First-principles data

Y3InO [No. 15] / r²SCAN / distance to the convex hull: 70 meV/atom / cohesive energy per atom: 5.04 eV/atom / N(EF): 0.39 per eV per atom / unrenormalised electronic heat capacity coefficient: 4.60 mJ/(mol K²) / density: 5.49 g/cm3
MgVPd4 [No. 123] / r²SCAN / distance to the convex hull: 70 meV/atom / cohesive energy per atom: 4.18 eV/atom / N(EF): 0.72 per eV per atom / unrenormalised electronic heat capacity coefficient: 10.20 mJ/(mol K²) / density: 9.28 g/cm3